1. Cu5Au2Ga2 in P-1: r²SCAN PDOS(EF) of copper 3d orbitals per eV per atom of Cu 0.079, PDOS(EF) of gold 5d orbitals per eV per atom of Au 0.078, PDOS(EF) of gallium 4s orbitals per eV per atom of Ga 0.072, PDOS(EF) of gallium 4p orbitals per eV per atom of Ga 0.40
2. Sc4Pd3Sn in R-3m: r²SCAN PDOS(EF) of scandium 3d orbitals per eV per atom of Sc 0.83, PDOS(EF) of palladium 4d orbitals per eV per atom of Pd 0.18, PDOS(EF) of tin 5s orbitals per eV per atom of Sn 0.027, PDOS(EF) of tin 5p orbitals per eV per atom of Sn 0.21
3. Ta3Nb2W4 in C2/m: r²SCAN PDOS(EF) of tantalum 5d orbitals per eV per atom of Ta 0.61, PDOS(EF) of niobium 4d orbitals per eV per atom of Nb 0.83, PDOS(EF) of tungsten 5d orbitals per eV per atom of W 0.55
4. NiCu2Zn in P4/mmm: r²SCAN PDOS(EF) of nickel 3d orbitals per eV per atom of Ni 0.37, PDOS(EF) of copper 3d orbitals per eV per atom of Cu 0.053, PDOS(EF) of zinc 3d orbitals per eV per atom of Zn 0.009
5. Y2Au4Zn3 in Cmce: r²SCAN PDOS(EF) of yttrium 4d orbitals per eV per atom of Y 1.02, PDOS(EF) of gold 5d orbitals per eV per atom of Au 0.075, PDOS(EF) of zinc 3d orbitals per eV per atom of Zn 0.010
6. Ba2PtAuZn in P2_1/m: r²SCAN PDOS(EF) of barium 5d orbitals per eV per atom of Ba 0.79, PDOS(EF) of platinum 5d orbitals per eV per atom of Pt 0.23, PDOS(EF) of gold 5d orbitals per eV per atom of Au 0.057, PDOS(EF) of zinc 3d orbitals per eV per atom of Zn 0.006
7. CaAgSn in P-6m2: r²SCAN PDOS(EF) of calcium 3d orbitals per eV per atom of Ca 0.18, PDOS(EF) of silver 4d orbitals per eV per atom of Ag 0.045, PDOS(EF) of tin 5s orbitals per eV per atom of Sn 0.010, PDOS(EF) of tin 5p orbitals per eV per atom of Sn 0.39
8. Mg4ZnGa5 in P4/mmm: r²SCAN PDOS(EF) of zinc 3d orbitals per eV per atom of Zn 0.013, PDOS(EF) of gallium 4s orbitals per eV per atom of Ga 0.10, PDOS(EF) of gallium 4p orbitals per eV per atom of Ga 0.40
9. YNi3Zn2 in Cmmm: r²SCAN PDOS(EF) of yttrium 4d orbitals per eV per atom of Y 0.93, PDOS(EF) of nickel 3d orbitals per eV per atom of Ni 0.70, PDOS(EF) of zinc 3d orbitals per eV per atom of Zn 0.022
10. Fe8Co2Si in C2/m: r²SCAN PDOS(EF) of iron 3d orbitals per eV per atom of Fe 0.42, PDOS(EF) of cobalt 3d orbitals per eV per atom of Co 0.30, PDOS(EF) of silicon 3p orbitals per eV per atom of Si 0.23
11. CaAu4Al4 in P4_2/nmc: r²SCAN PDOS(EF) of calcium 3d orbitals per eV per atom of Ca 0.39, PDOS(EF) of gold 5d orbitals per eV per atom of Au 0.069, PDOS(EF) of aluminum 3p orbitals per eV per atom of Al 0.37
12. La2Au3Sn6 in Cmcm: r²SCAN PDOS(EF) of lanthanum 5d orbitals per eV per atom of La 0.57, PDOS(EF) of lanthanum 4f orbitals per eV per atom of La 0.12, PDOS(EF) of gold 5d orbitals per eV per atom of Au 0.12, PDOS(EF) of tin 5s orbitals per eV per atom of Sn 0.047, PDOS(EF) of tin 5p orbitals per eV per atom of Sn 0.33